When Rb₂CaSnO₄ in P2₁/m, monoclinic (temperature: 300) is calculated with Boltzmann equation in r2SCAN, the mean width of the phonons, as a share of their frequency, at 300 K by the Boltzmann equation in r2SCAN is 9.0 %.
When Cd₄B₆O₁₂S in I-43m, cubic (temperature: 300) is calculated with Boltzmann equation in r2SCAN, the mean width of the phonons, as a share of their frequency, at 300 K by the Boltzmann equation in r2SCAN is 1.3 %.